Calculated properties

* BaZnAsF (space group P4/nmm): r2SCAN+rVV10 largest longitudinal-mode acousto-optic figure of merit 22.02 10⁻¹⁵ s³/kg, Brillouin figure (n⁷p²/ρv)_max 161 10⁻⁹ m² s/kg, pressure coefficient of the mean refractive index -1.01 10⁻³ per GPa, maximum stress-optic constant C 24.47 per TPa
* zinc-blende BeSe: r2SCAN+rVV10 largest longitudinal-mode acousto-optic figure of merit 1.38 10⁻¹⁵ s³/kg, Brillouin figure (n⁷p²/ρv)_max 103.9 10⁻⁹ m² s/kg, pressure coefficient of the mean refractive index 3.11 10⁻³ per GPa, maximum stress-optic constant C 9.60 per TPa